DFT results

When YBaO2Cl (space group P4mm) is calculated with DFT (PBEsol), the long-wavelength refractive index (mean over directions) is 1.865 and the birefringence (extraordinary less ordinary index) is -0.097.